{"formula": "LiZnCl3", "sg": "Cmc21", "xc": "r2SCAN+rVV10", "energy above the hull (EAH) [meV per atom]": 8, "cohesive energy [eV per atom]": 3.15, "density [g/cm³]": 2.79}
{"formula": "Ga2SBr2", "sg": "P21/m", "xc": "r2SCAN+rVV10", "energy above the hull (EAH) [meV per atom]": 91, "cohesive energy [eV per atom]": 3.14, "density [g/cm³]": 3.77}
{"formula": "C4H10O6Zn", "sg": "C2/c", "xc": "r2SCAN+rVV10", "energy above the hull (EAH) [meV per atom]": 71, "cohesive energy [eV per atom]": 4.32, "density [g/cm³]": 1.90}
{"formula": "C12H10O4", "sg": "P-1", "xc": "r2SCAN+rVV10", "energy above the hull (EAH) [meV per atom]": 200, "cohesive energy [eV per atom]": 5.21, "density [g/cm³]": 1.54}
{"formula": "Yb3Ga5O12", "sg": "Ia-3d", "xc": "DFT-r2SCAN", "energy above the hull (EAH) [meV per atom]": 0.0, "cohesive energy [eV per atom]": 5.37, "density [g/cm³]": 7.77, "formation energy E_f calculated with spin–orbit coupling (SOC) [eV per atom]": -2.669}
{"formula": "MnCrI4", "sg": "C2/m", "xc": "r2SCAN+U+rVV10", "energy above the hull (EAH) [meV per atom]": 16, "density [g/cm³]": 5.09, "formation energy E_f calculated with spin–orbit coupling (SOC) [eV per atom]": -0.675}
{"formula": "LiPb2YSe4", "sg": "P2/m", "xc": "r2SCAN+rVV10", "energy above the hull (EAH) [meV per atom]": 53, "cohesive energy [eV per atom]": 4.14, "density [g/cm³]": 6.60, "formation energy E_f calculated with spin–orbit coupling (SOC) [eV per atom]": -1.205}
{"formula": "Rb2S2", "sg": "Immm", "xc": "r2SCAN+rVV10", "energy above the hull (EAH) [meV per atom]": 15, "cohesive energy [eV per atom]": 3.04, "density [g/cm³]": 2.68, "experimental value": "Rb2S2 (phase not stated): density = 2.79 g/cm³"}
{"formula": "Ge5Si11", "sg": "Cm", "xc": "DFT-r2SCAN", "energy above the hull (EAH) [meV per atom]": 7, "cohesive energy [eV per atom]": 4.41, "density [g/cm³]": 3.34}
{"formula": "Na2CuAuBr6", "sg": "P1", "xc": "r2SCAN+rVV10", "energy above the hull (EAH) [meV per atom]": 51, "cohesive energy [eV per atom]": 2.76, "density [g/cm³]": 4.77, "formation energy E_f calculated with spin–orbit coupling (SOC) [eV per atom]": -0.850}
{"formula": "KBaPO4", "sg": "Pnma", "xc": "DFT-r2SCAN", "energy above the hull (EAH) [meV per atom]": 0.0, "cohesive energy [eV per atom]": 5.41, "density [g/cm³]": 4.13, "experimental value": "KBaPO4 (Pnma): density = 4.14 g/cm³ (Eu-doped)"}
{"formula": "TlAlSnTe3", "sg": "Cmcm", "xc": "r2SCAN+rVV10", "energy above the hull (EAH) [meV per atom]": 51, "cohesive energy [eV per atom]": 3.26, "density [g/cm³]": 6.18, "formation energy E_f calculated with spin–orbit coupling (SOC) [eV per atom]": -0.379}
{"formula": "CH6Cl3PZn", "sg": "P1", "xc": "r2SCAN+rVV10", "energy above the hull (EAH) [meV per atom]": 0.0, "cohesive energy [eV per atom]": 3.18, "density [g/cm³]": 2.09}
{"formula": "CaZnH4", "sg": "Cmcm", "xc": "DFT-r2SCAN", "energy above the hull (EAH) [meV per atom]": 15, "cohesive energy [eV per atom]": 2.50, "density [g/cm³]": 2.50}
{"formula": "Hf7SiO16", "sg": "P-1", "xc": "DFT-r2SCAN", "energy above the hull (EAH) [meV per atom]": 97, "cohesive energy [eV per atom]": 7.56, "density [g/cm³]": 9.44, "formation energy E_f calculated with spin–orbit coupling (SOC) [eV per atom]": -3.613, "spin-orbit-corrected cohesive energy E_coh [eV per atom]": 7.46}
{"formula": "ScP3O9", "sg": "Cc", "xc": "DFT-r2SCAN", "energy above the hull (EAH) [meV per atom]": 0.0, "cohesive energy [eV per atom]": 5.74, "density [g/cm³]": 2.72, "experimental value": "ScP3O9 (I-43d): density = 2.48 g/cm³"}